Computed values

SnPbI₄ (Pmm2, #25); rev-vdW-DF2; unit-cell volume (6 atoms) 254.9 Å³
In₄PAs₃ (Amm2, #38); PW91; volume of the conventional unit cell 456.4 Å³; number of formula units Z 2
Sr₃Na₃AsSb₂ (P6̄2m, #189); r2SCAN+SOC; unit cell volume (Z = 1) 274.0 Å³
Ti₄Zn₃MgO₁₂ (R3, #146); r2SCAN; volume of the conventional unit cell (hexagonal axes) 614.4 Å³; number of atoms in the cell 60; volume per atom 10.24 Å³
NaO3Cl (P213); PBEsol; unit cell volume 281.6 Å³; number of atoms in the cell 20; volume per atom 14.08 Å³
NiNaO₂ (Pmmn, #59); r2SCAN+U; volume of the unit cell 79.20 Å³; number of formula units Z 2
AlGaPd₂Sr (I4̄m2, #119); PBEsol; volume of the unit cell 197.3 Å³; number of atoms in the cell 10
Zr₂S (Pnma, #62); r2SCAN; volume of the unit cell 669.6 Å³; number of formula units Z 12
PbTe₃ (P4/mmm, #123); WC; unit cell volume (4 atoms) 128.9 Å³; volume per atom 32.22 Å³
Te₂O₅ (P2₁, #4); r2SCAN; volume of the unit cell 198.2 Å³; number of formula units Z 2
SnMgLi₂S₄ (I4̄, #82); HSE06; volume of the conventional unit cell 357.1 Å³; number of formula units Z 2
H₂F₅Cl (Cm, #8); r2SCAN+D4; volume of the unit cell (Z = 2) 209.8 Å³; volume per atom 13.11 Å³
AuBa₄ (Pm3̄m, #221); r2SCAN; unit cell volume 283.4 Å³; number of formula units Z 1
CaRbAs (P4/nmm, #129); HSEsol; unit cell volume (Z = 2) 204.7 Å³; volume per atom 34.12 Å³
AlGa₃NAs₃ (P3m1, #156); GFN1-xTB (tight binding); unit-cell volume (8 atoms) 164.8 Å³
Ru₂RbGe₂ (Fddd, #70); PBE; unit cell volume (Z = 8) 891.0 Å³